First-principles data

At the r2SCAN meta-GGA level, orthorhombic BaLaAu3 (Cmcm) shows a shear modulus of 19.7 GPa, a Young's modulus of 53.1 GPa, a Poisson ratio of 0.34, a density of 10.2 g/cm³, a hydrostatic bulk modulus of 55.4 GPa and a universal anisotropy index of 0.56.

At the r2SCAN meta-GGA level, orthorhombic ZrMoAl (Imma) shows a shear modulus of 73.4 GPa, a Young's modulus of 190 GPa, a Poisson ratio of 0.29, a density of 6.63 g/cm³, a hydrostatic bulk modulus of 154 GPa and a universal anisotropy index of 0.19.

According to r2SCAN meta-GGA, Sc5N4 (I4/m) has a shear modulus of 131 GPa and a Young's modulus of 312 GPa.

According to r2SCAN meta-GGA, CuInS2 (P3m1) has a shear modulus of 21.3 GPa, a Young's modulus of 57.7 GPa, a Poisson ratio of 0.36, a density of 4.73 g/cm³, a hydrostatic bulk modulus of 67.6 GPa and a universal anisotropy index of 0.97. As measured, CuInS2 (chalcopyrite, I-42d) has a density of 4.75 g/cm³ and a bulk modulus of 71.1 GPa.

According to r2SCAN meta-GGA, MnP-type RhSb has a shear modulus of 63.6 GPa, a Young's modulus of 167 GPa, a Poisson ratio of 0.31, a density of 10 g/cm³, a hydrostatic bulk modulus of 145 GPa and a universal anisotropy index of 0.52. In the lab, it shows a density of 10.27 g/cm³ (X-ray density).

According to r2SCAN meta-GGA, tetragonal Hf2TiPt9 (P4/mmm) has a shear modulus of 119 GPa, a Young's modulus of 309 GPa, a Poisson ratio of 0.30, a density of 19 g/cm³, a hydrostatic bulk modulus of 253 GPa and a universal anisotropy index of 0.19.

At the r2SCAN meta-GGA level, HfZr2Pd4As4 (Pm) shows a shear modulus of 55.8 GPa, a Young's modulus of 147 GPa, a Poisson ratio of 0.32, a density of 9.04 g/cm³, a hydrostatic bulk modulus of 133 GPa and a universal anisotropy index of 0.21.

According to r2SCAN meta-GGA, hexagonal Zr2CrB6 (P6/mmm) has a shear modulus of 216 GPa, a Young's modulus of 493 GPa, a Poisson ratio of 0.14, a density of 5.75 g/cm³, a hydrostatic bulk modulus of 229 GPa and a universal anisotropy index of 0.14.